{"formula": "C16H11ClO", "sg": "P1, No. 1", "case": "+2.25% strain along [010], no Poisson relaxation", "xc": "r2SCAN+D3(BJ)", "remark": "doubtful", "mean electron effective mass [electron masses]": 6.30}
{"formula": "Sc4In3N7", "sg": "I4/mmm", "case": "at 3 GPa", "xc": "PET-OMAD-S (machine-learned potential)", "volume [Å³ per atom]": 11.6}
{"formula": "4H-SiC covered by amorphous SiO2", "xc": "r2SCAN", "remark": "a learned potential made the glass", "insulator density [g/cm³]": 2.31, "insulator's optical permittivity": 2.18}
{"formula": "TaPtAl", "sg": "I4mm, No. 107", "xc": "HSE06", "computed band gap [eV]": 0.00}
{"formula": "SrMgGa4", "sg": "P-6m2, No. 187", "xc": "r2SCAN", "volume [Å³ per atom]": 21.1}
{"formula": "LaW on amorphous HfO2", "xc": "r2SCAN with HSE06 band edges", "remark": "a learned potential made the glass; doubtful", "hole barrier [eV]": 4.52}
{"formula": "I41/amd ZrSiO4(110) on Im-3m W(110)", "xc": "r2SCAN+rVV10", "remark": "this method missed its lab check", "static permittivity of the film along the normal": 12.4}
{"formula": "LaMo2SbO9", "sg": "C2/c, No. 15", "xc": "r2SCAN", "distance to the next valence band [eV]": 0.00}